Simulation summary

## monoclinic C28H22CuF12N8OP2 in C2, no. 5
r2SCAN+rVV10 results
mean Bader charge (Cu): 1.15 e
mean Bader charge (C): 0.24 e
mean Bader charge (P): 4.00 e
mean Bader charge (O): -1.23 e
mean Bader charge (N): -0.99 e
mean Bader charge (H): 0.15 e

## C19H15NO2S in P-1
r2SCAN+rVV10 results
mean Bader charge (C): 0.01 e
mean Bader charge (H): 0.06 e
mean Bader charge (O): -1.38 e
mean Bader charge (N): -1.46 e
mean Bader charge (S): 3.15 e

## monoclinic C20H18Cr in P21/c, no. 14
r2SCAN+rVV10 results
mean Bader charge (Cr): 1.21 e
mean Bader charge (C): -0.10 e
mean Bader charge (H): 0.05 e

## hexagonal Rh6ZnAs4 in P-6m2, no. 187
r²SCAN results
mean Bader charge (Rh): -0.15 e
mean Bader charge (Zn): 0.58 e
mean Bader charge (As): 0.08 e

## orthorhombic LiCa3P2H in Pnma, no. 62
r²SCAN results
mean Bader charge (Li): 0.84 e
mean Bader charge (Ca): 1.43 e
mean Bader charge (P): -2.16 e
mean Bader charge (H): -0.79 e

## orthorhombic Pd6Ag5Sb in Immm, no. 71
r²SCAN results
mean Bader charge (Pd): -0.20 e
mean Bader charge (Ag): 0.10 e
mean Bader charge (Sb): 0.69 e

## LiScCoSb in F-43m
r²SCAN results
mean Bader charge (Li): 0.83 e
mean Bader charge (Sc): 1.36 e
mean Bader charge (Co): -1.02 e
mean Bader charge (Sb): -1.17 e

## BaPuCl5 in C2/c
r2SCAN+U results
mean Bader charge (Ba): 1.66 e
mean Bader charge (Pu): 2.08 e
mean Bader charge (Cl): -0.75 e